DFT results

Crystal & Space group & System & Theory & S (n-type, 10²¹ cm⁻³, 600 K, constant τ) [μV K⁻¹] & Inertial (conductivity) effective mass at 10²¹ electrons/cm³ and 600 K [m₀] & Fermi surface complexity factor at an electron concentration of 10²¹ cm⁻³ and 600 K & Peak thermoelectric power factor (PF) for electrons at 600 K with a constant relaxation time of 10 fs [μW/(cm K²)] & Maximum n-type power factor along the best axis at 600 K (τ = 10 fs) [μW/(cm K²)] & Ratio of the maximum n-type power factor along the best axis to the worst-axis power factor at the same carrier concentration and 600 K \\
\hline
orthorhombic Ni$_{3}$Cs$_{2}$S$_{4}$ & Fmmm, orthorhombic & temperature: 600, bands: hse06, doping: 21 & Boltzmann transport at a constant relaxation time (r²SCAN's bands fitted to HSE06's, with spin-orbit coupling) & -146 & 1.55 & 2.6 & 40.1 & 56.7 & 5.3 \\